1. Al4Ga2LaZn (P4/mmm, no. 123): DFT-HSE06 cell volume V (8 atoms) 156.0 Å³
2. TiW (Cmmm, no. 65): DFT-PBEsol cell volume V 62.57 Å³, number of formula units Z 2, volume per atom 15.64 Å³
3. AgAlCaY (F-43m, no. 216): PET-OMat-S (machine-learned potential) cell volume V 397.3 Å³, number of formula units Z 4
4. GeMoSi (P4/nmm, no. 129): DFT-r2SCAN cell volume V 85.56 Å³, number of formula units Z 2
5. Cs2LiTlF6 (Fm-3m): DFT-r2SCAN cell volume V (40 atoms) 673.6 Å³
6. Mn3Ni (P63/mmc, no. 194): MEAM (force field) cell volume V 96.84 Å³, number of atoms in the cell 8, volume per atom 12.10 Å³
7. In3Ru6TaZr2 (Cmmm, no. 65): DFT-PBEsol cell volume V (Z = 2) 390.4 Å³
8. O3Sn2Zn (C2/m, no. 12): DFT-r2SCAN cell volume V 399.9 Å³, number of formula units Z 4
9. zincblende MgO: DFT-PBEsol cell volume V 95.70 Å³, number of formula units Z 4, volume per atom 11.96 Å³
10. Hf2S3TaTe3 (Cm, no. 8): rev-vdW-DF2 cell volume V 443.2 Å³, number of formula units Z 2, volume per atom 24.62 Å³
11. CsCu2Mn3Te6 (C2/m, no. 12): r2SCAN+rVV10 cell volume V 643.7 Å³, number of atoms in the cell 24
12. Mg4SnZn (P4/mmm, no. 123): r2SCAN+SOC cell volume V (6 atoms) 143.6 Å³
13. CaCd2Si2 (I4/mmm, no. 139): DFT-r2SCAN cell volume V (Z = 2) 215.3 Å³
14. CuPt6Zn10 (P-31m, no. 162): DFT-r2SCAN cell volume V 247.0 Å³, number of atoms in the cell 17
15. AgAsKRb (P21/m, no. 11): DFT-PBEsol cell volume V (8 atoms) 243.4 Å³
16. Ba2CaHfO9Zr2 (Amm2, no. 38): DFT-PBEsol cell volume V (Z = 2) 428.7 Å³
17. Ag (Cmcm, no. 63): EAM (force field) cell volume V (8 atoms) 137.3 Å³
18. cubic SrTiO3 (Pm-3m): SCAN cell volume V (Z = 1) 59.64 Å³, volume per atom 11.93 Å³
19. Al5Ir3 (P2/m, no. 10): DFT-PBEsol cell volume V (8 atoms) 125.1 Å³
20. La2MgNi3 (P63/mmc): DFT-r2SCAN cell volume V (Z = 2) 220.9 Å³
21. CdMgTe4Zn2 (Amm2, no. 38): DFT-HSE06 cell volume V (16 atoms) 506.5 Å³
22. CsTe4 (P21/c): r2SCANh cell volume V (20 atoms) 851.0 Å³
23. MnS (I-4m2): DFT-PBEsol cell volume V (Z = 2) 77.14 Å³
24. MgZnO2 (Pmn21): PET-MAD-S 1.6 (machine-learned potential) cell volume V 94.43 Å³, number of atoms in the cell 8, volume per atom 11.80 Å³